Calculated properties

DFT (r2SCAN) run on MgZrAgZn in F-43m finished: shear modulus G = 42.1 GPa, Young's modulus = 110 GPa, transverse contraction ratio = 0.31, density = 6.57 g/cm3, bulk modulus −V(∂P/∂V) = 95.8 GPa, universal anisotropic index = 1.4
hybrid DFT (HSE06) run on monoclinic Tl3Pu2Br8 in C2/m, no. 12 finished: calculated single-spin-channel band gap = 3.81 eV
r²SCAN+rVV10 run on P3221 SiO2(10-10) on Pnma SrCO3(100), fit 2 finished: minimum atom–atom distance between film and substrate = 1.66 Å
DFT (r2SCAN) run on HoPtAs in P63/mmc finished: density of states at the Fermi level = 0.21 per eV per atom
DFT (r2SCAN) run on Lu5CN4 in P4/nmm, (110) surface finished: WF = 3.5 eV
DFT (r2SCAN) run on tetragonal Y4HfAs5 in I4/m, no. 87 finished: resistivity–mean free path product along the worst axis = 33.0 ×10⁻¹⁶ Ω m²
hybrid DFT (HSE06) run on cubic europium(II) fluoride in Fm-3m, no. 225 finished: calculated min. direct gap = 2.64 eV, density = 6.28 g/cm3, formation energy with respect to competing phases = -244 meV atom⁻¹; vs expt.: density = 6.5 g/cm³ (cubic)
DFT (r2SCAN) run on double perovskite Sr2GdNbO6 finished: bulk elastic modulus = 144 GPa